DFT results

According to r2SCAN, ScHfZrRh (P4mm) has a total spin moment of 0.7 μB per formula unit.

According to r2SCAN+rVV10, ZrPtGe (Pnma) has a net moment per formula unit of 0.00 μB.

According to r2SCAN, Fe<sub>2</sub>IrTcO<sub>8</sub> (C2) has a net magnetic moment of 8.26 μB/formula unit.

According to PBEsol, Mg2HgF6 (P-31m) has a net moment of 0.00 μB/formula unit.

According to r2SCAN, RbCaAs (P-6m2) has a magnetic moment of 0.00 μB/formula unit.

At the AM05 level, Hf<sub>2</sub>VTe<sub>6</sub> (C2/m) (remark: doubtful: the run may have ended in a false, metastable or unconverged electronic or spin state) shows a total magnetic moment of 0.00 μB per formula unit.

At the r2SCAN level, KNaLa<sub>2</sub>V<sub>2</sub>O<sub>8</sub> (P4/nmm) shows a magnetic moment per formula unit of 0.00 μB.

According to r2SCAN, Ra<sub>2</sub>LaAmO<sub>6</sub> (I4/m) has a magnetic moment of 0.00 μB per formula unit.

According to r2SCAN+U+rVV10, CsCr<sub>2</sub>Cl<sub>3</sub>F<sub>3</sub> (P-1) (remark: the magnetic order is undecided) has a magnetic moment of 7.00 μB/formula unit.

At the r2SCAN level, Pt<sub>2</sub>GaO<sub>6</sub> (P4<sub>2</sub>/mnm) shows a total spin moment per formula unit of 0.80 μB.

According to r2SCAN+rVV10, MgMnGa4Se8 (P-4) has a magnetic moment of 0.00 μB per formula unit.

According to r2SCAN+U, PbZnCo<sub>2</sub>F<sub>8</sub> (P2/m) has a total spin moment of 0.00 μB/formula unit.

At the r2SCAN level, Zr6Re6AlSi5 (P-62c) shows a total magnetic moment of 0.00 μB/formula unit.

At the PBE level, LaRh<sub>3</sub>TlS<sub>2</sub> (R-3m) shows a net magnetic moment of 0.00 μB/formula unit.

According to vdW-DF-C09, Mn<sub>7</sub>In<sub>2</sub>O<sub>6</sub> (C2/m) (remark: another spin order may be lower) has a magnetic moment per formula unit of 28.16 μB.

According to LDA, OsF6 (P-31m) (remark: another spin order may be lower) has a net moment of 2.00 μB/formula unit.